formula & space group & system & functional & rigidity modulus [GPa] & Young's modulus E [GPa] \\
\hline
monoclinic BAsO$_{3}$ & Cc & - & r2SCAN meta-GGA & 11 & 27 \\
Ca2MnO4 & I4/mmm & - & r²SCAN+U & 99 & 246 \\
W4Be2C5 & R-3m & - & r2SCAN meta-GGA & 271 & 647 \\
hexagonal CsZrTe$_{2}$ & P6$_{3}$/mmc & - & r2SCAN meta-GGA & 19 & 47 \\
V3AsN & Cmcm & no spin & r2SCAN meta-GGA & 84 & 222 \\
orthorhombic LuOsB$_{4}$ & Cmmm & non-spin-polarized & r2SCAN meta-GGA & 194 & 464 \\
monoclinic Re$_{4}$Os$_{5}$Pd & Cm & non-spin-polarized & r2SCAN meta-GGA & 224 & 563 \\
chalcopyrite AgAlTe$_{2}$ & - & - & r2SCAN meta-GGA & 17 & 47 \\
monoclinic Hf$_{2}$VN$_{3}$ & C2/m & - & r2SCAN meta-GGA & 176 & 429 \\
CsPaS3 & Pm-3m & - & r²SCAN+rVV10 & 37 & 94 \\
rhombohedral Cs$_{2}$InIO$_{6}$ & R$\bar{3}$m & - & r²SCAN+rVV10 & 46.3 & 119 \\
cubic KBr$_{2}$Cl & P2$_{1}$3 & - & r2SCAN meta-GGA & 3 & 8 \\
KReN2 & P63/mmc & - & r²SCAN+rVV10 & 119 & 295 \\
monoclinic Li$_{2}$C$_{2}$O$_{4}$ & P2$_{1}$/c & - & r²SCAN+rVV10 & 34 & 84 \\
Pb2XeI2F2 & I4/mmm & - & r²SCAN+rVV10 & 11 & 27 \\
BaCa5I6F6 & Pmm2 & - & vdW-DF3-opt2 & 16.8 & 41.6 \\
trigonal AlB$_{3}$O$_{6}$ & P$\bar{3}$1m & - & r²SCAN+rVV10 & 71 & 178 \\
monoclinic RbMn$_{2}$AlO$_{6}$ & C2/m & - & r²SCAN+rVV10 & 41 & 105 \\
BaZnSi & P63/mmc & - & r²SCAN+rVV10 & 36 & 87 \\
orthorhombic TiP$_{2}$ & Pnma & - & r2SCAN meta-GGA & 96 & 233 \\
hexagonal Os$_{2}$B & P6$_{3}$/mmc & non-spin-polarized & r2SCAN meta-GGA & 212 & 538 \\
TlCu4Br5 & P3m1 & - & r²SCAN+rVV10 & 9 & 26 \\
orthorhombic Tl$_{3}$SeCl & Pnma & - & r²SCAN+rVV10 & 5.3 & 14.9 \\
Ba2CuO2Br & R-3m & - & r2SCAN meta-GGA & 15 & 41 \\
cubic Lu$_{2}$IrPt & Fm$\bar{3}$m & - & DFT (PBE) & 42 & 115 \\
tetragonal MoPt$_{2}$Zn & P4/mmm & non-spin-polarized & r2SCAN meta-GGA & 105 & 275 \\
K2O & Pnma & - & r2SCAN meta-GGA & 14 & 36 \\
TiNF & P4/nmm & - & r²SCAN+rVV10 & 47 & 116 \\
Be4MoO3N2 & Pmn21 & - & r2SCAN meta-GGA & 167 & 399 \\
hexagonal YbAgAs & P$\bar{6}$2m & - & r2SCAN meta-GGA & 40 & 101 \\
smithsonite (ZnCO$_{3}$) & - & - & r2SCAN meta-GGA & 58 & 152 \\
rhombohedral PbBi$_{2}$Se$_{4}$ & R$\bar{3}$m & - & r²SCAN+rVV10 & 22 & 56 \\